Compound; Space group; System; Method; Remark; Result
Co₂YGe₄; #62; -; DFT (r2SCAN); -; "Vzz at the Y nucleus 3.46 ×10²¹ V/m²; (Vxx − Vyy)/Vzz at the Y site 0.50"
Au₃Rb₂KCs₃F₃; #8; -; MS-B86bl; doubtful: it includes the strain energy of another functional's geometry; E_form -1.30 eV atom⁻¹
ordered ScTe₀.₅S₀.₅; #160; -; DFT (r2SCAN); -; "Vzz at the Te nucleus 5.84 ×10²¹ V/m²; (Vxx − Vyy)/Vzz at the Te site 0.00; Vzz at the S nucleus -1.83 ×10²¹ V/m²; (Vxx − Vyy)/Vzz at the S site 0.00; magnitude of the S quadrupole coupling constant 3.08 MHz; position of the highest-frequency peak in the sulfur NQR spectrum 1.54 MHz"
RuCoAs₂; #11; -; DFT (PBEsol); -; V/N 14.1 A^3/atom
ordered CuIn₀.₅Ga₀.₅Te₂; #121; -; DFT (r2SCAN); doubtful; 300 K lattice thermal conductivity (LTC) transverse to the c axis 9.099 W/(m K)
GaTa₃B₂; #194; -; DFT (r2SCAN); -; E_form -0.60 eV atom⁻¹
CsCr5S8; C2/m; -; r²SCAN and HSE06; -; frequency of the highest polar LO mode 388 cm^-1
NaPbSeF; P4/nmm; -; DFT (r2SCAN); -; V/N 21.5 A^3/atom
CsTlCeBr6; P-31c; -; r²SCAN+rVV10; -; "Vzz at the Cs nucleus 3.28 ×10²¹ V/m²; (Vxx − Vyy)/Vzz at the Cs site 0.00; magnitude of the Cs quadrupole coupling constant 0.272 MHz; position of the highest-frequency peak in the cesium NQR spectrum 0.058 MHz; Vzz at the Tl nucleus 3.90 ×10²¹ V/m²; (Vxx − Vyy)/Vzz at the Tl site 0.00"
Ba2Pt6CuSi; R-3m; -; DFT (r2SCAN); -; "Vzz at the Ba nucleus -7.91 ×10²¹ V/m²; (Vxx − Vyy)/Vzz at the Ba site 0.00; magnitude of the Ba quadrupole coupling constant 45.1 MHz; position of the highest-frequency peak in the barium NQR spectrum 22.6 MHz; Vzz at the Cu nucleus 7.23 ×10²¹ V/m²; (Vxx − Vyy)/Vzz at the Cu site 0.00"
ZrAl₂Y₂Ba₅O₁₃; #194; -; hybrid DFT (HSE06); -; "calculated direct gap Eg^dir 3.94 eV; calculated Eg^SOC 3.94 eV"
CrMnMg₆O₈; #123; -; r²SCAN+U; -; "shear modulus of elasticity 106 GPa; E 263 GPa; Poisson's ratio (μ) 0.24; mass per unit volume 4.06 g/cc; modulus of hydrostatic compression 166 GPa; universal anisotropy index A^U 0.26"
HT-PtTiGe; #62; -; DFT (r2SCAN); -; d_max from Ge to its first coordination shell 2.830 Å
Bi11SbF36; C2; -; r²SCAN0; -; "calculated direct gap Eg^dir 7.48 eV; mass per unit volume 8.15 g/cc; energy above the convex hull of competing phases 13 meV/atom"
GdCdGa; P-62m; -; r²SCAN, with independent particles; -; "imaginary part of the film's refractive index at 193 nm 2.07; thin-film refractive index (n) at λ = 193 nm 1.11"
TaS; #187; -; RPA@r²SCAN; -; E_form -0.87 eV atom⁻¹
AgAlTe2; I-42d; at 1.5 GPa; hybrid DFT (HSE06); -; volumetric change -3.017 %
Sr2BiGaS5; Cmc21; -; r²SCAN+rVV10; -; "Ga–S nearest-neighbor distance 2.23 Å; Bi–S nearest-neighbor distance 2.60 Å; Sr–S nearest-neighbor distance 2.99 Å"
Ca2AuO2Cl; R-3m; on the lattice of Ca2AuO2Br; revTPSS; -; calculated E_gap 3.07 eV
thallium jarosite (TlFe₃S₂O₁₄H₆); -; -; hybrid DFT (HSE06); -; "ε∞ 3.31; refraction index 1.82; birefringence Δn 0.048; reflectivity below the band gap 0.085; electronic polarizability 28.7 Å³ per formula unit"
BiSn4PTe4; R3m; (11-20) surface; DFT (r2SCAN); -; surface formation energy 0.31 J m-2
FeSbO4; I41md; -; Meep, on r²SCAN+U with the gap of HSE06; -; "wire-grid PER at 248 nm 19.8 dB; transmittance of the wire-grid polariser at a wavelength of 248 nm 54 %"
ordered Pd₃Te₀.₅Se₀.₅; #38; -; DFT (r2SCAN); -; "real part of the dielectric function at 633 nm -2.9; optical dielectric constant (imaginary part, 633 nm) 16"
MoMg₂Li₃O₆; #12; -; r²SCAN+U; -; "Mo–O nearest-neighbor distance 1.91 Å; Mg–O nearest-neighbor distance 2.06 Å; Li–O nearest-neighbor distance 2.10 Å"
Fr2Mn3S4; Ibam; -; r²SCAN+rVV10; -; "hull distance 0.0 meV/atom; mass per unit volume 5.12 g/cc; ΔEf with SOC -1.308 eV atom⁻¹"
Ca₃Sr₂K; #123; -; DFT (PBEsol); -; electron-phonon resistivity at 300 K 20.2 uOhm cm
RhZnCuO₄; #74; -; r²SCAN+U; -; "Cu–O nearest-neighbor distance 1.96 Å; Zn–O nearest-neighbor distance 1.97 Å; Rh–O nearest-neighbor distance 1.99 Å"
ordered Hf₀.₅Zr₀.₂₅Ti₀.₂₅O₂; #12; under biaxial strain of +0.5% in the (001) plane; DFT (PBEsol); -; "harmonic mean of the directional hole effective masses 2.151 m₀; ΔE vs. the undeformed cell 0.456 meV/atom; average in-plane normal stress (+ tensile, − compressive) 1.449 GPa"
In3GaAl2P6; Pm; neutral P vacancy (site 5 of 6), 24-atom cell; DFT (r2SCAN); doubtful: the moment doesn't fit the electron count, so bands are partly filled on this k-mesh; "total magnetization of the cell 0.782 Bohr magnetons; largest atomic spin magnetic moment 0.103 Bohr magnetons"
SnCs₂SbH; #11; -; r²SCAN+rVV10; without LO-TO splitting; highest phonon wavenumber at q = 0 (without LO–TO splitting) 1454 cm^-1
MoAg₂O₅; #15; -; DFT (r2SCAN); -; "hole effective mass at 8° from the c axis 0.46 m₀; b-axis hole mass mh,b 4.0 m₀; valence-band hole effective mass at an angle of 8° to the reciprocal axis a* 6.1 m₀"
Zn₅Cu₆Si; #65; -; DFT (r2SCAN); -; resistivity × MFP, worst axis 12.1 ×10⁻¹⁶ Ω m²